Q: What does r²SCAN+D3(BJ) give for a sheet of Ag₂RhBr₆ (silver rhodium bromide) (space group P3̄1m) (1-layer)?
A: The cleavage energy is 0.24 J/m².

Q: What does rVV10 give for a sheet of BSe (boron monoselenide) (space group R3m) (2-layer)?
A: The cleavage energy is 0.38 J/m².

Task: estimate the rVV10 result for a sheet of W₃Mo₂S₅Se₅ (space group Cm) (2-layer).
Answer: cleavage energy 0.48 J/m²

Q: What does r²SCAN+D3(BJ) give for a sheet of Ni₂Se₃S (space group C2/m) (2-layer)?
A: The cleavage energy is 0.61 J/m².

Q: What does r²SCAN+D3(BJ) give for a sheet of NbS₂ (niobium disulfide) (space group P6̄m2) (1-layer)?
A: The cleavage energy is 0.45 J/m².

Q: What does rVV10 give for a sheet of FePd₂O₆ (iron palladium oxide) (space group P3̄1m) (1-layer) (remark: doubtful)?
A: The cleavage energy is 0.46 J/m².

Task: estimate the r²SCAN+rVV10 result for a sheet of TiMn₂S₆ (titanium manganese sulfide) (space group C2/m) (2-layer).
Answer: cleavage energy 0.32 J/m²

Task: estimate the PET-OMAD-S+D3(BJ) (machine-learned potential) result for a sheet of Hf₂SSe₃ (space group Pmn2₁) (2-layer).
Answer: cleavage energy 0.68 J/m²

Q: What does rVV10 give for a sheet of Hf₃TiS₃Se₅ (space group Pm) (2-layer)?
A: The cleavage energy is 0.42 J/m².

Q: What does MACE-MPA-0+D3(BJ) (machine-learned potential) give for a sheet of HfPt₄S₄Se₆ (space group Cm) (2-layer)?
A: The cleavage energy is 0.62 J/m².

Q: What does HSE06+D3 give for a sheet of Ti₂SnPtSe₈ (titanium tin platinum selenide) (space group C2/m) (1-layer)?
A: The cleavage energy is 0.27 J/m².

Q: What does rVV10 give for a sheet of TlCl₂Br (space group Cm) (2-layer)?
A: The cleavage energy is 0.24 J/m².